Calculated properties

compound	symmetry	functional	result
Cs2LiLa(BO3)2	Pbcm	r2SCAN meta-GGA	Cv(50 K) 66 J/(mol K); Cv(100 K) 122 J/(mol K); Cv(200 K) 179 J/(mol K); Cv(298 K) 212 J/(mol K); Cv(600 K) 263 J/(mol K); Cv(1000 K) 284 J/(mol K)
Sr3Pt2Au	Cmmm	r2SCAN meta-GGA	energy above the hull (EAH) 73 meV atom⁻¹; cohesive energy of the solid 4.17 eV/atom; DOS at the Fermi level 0.34 per eV per atom; Sommerfeld parameter γ from the bare DOS at EF 4.80 mJ/(mol K²); calculated density 9.23 g/cm³; formation energy with SOC -0.753 eV/atom
Sc3Cu7Zn2	R-3m	r2SCAN meta-GGA	energy above the hull (EAH) 29 meV atom⁻¹; cohesive energy of the solid 3.76 eV/atom; DOS at the Fermi level 0.62 per eV per atom; Sommerfeld parameter γ from the bare DOS at EF 17.5 mJ/(mol K²); calculated density 6.77 g/cm³
ordered Ge0.5Si0.5O2	P3121	r2SCAN meta-GGA	Cv(50 K) 7.5 J/(mol K); Cv(100 K) 19.2 J/(mol K); Cv(200 K) 36.6 J/(mol K); Cv(298 K) 48.0 J/(mol K); Cv(600 K) 64.5 J/(mol K); Cv(1000 K) 70.5 J/(mol K)